Within PET-MAD-S 1.6 (machine-learned potential), KInSi (P-6m2) is found to have a unit cell volume of 92.84 Å³ and a number of formula units Z of 1.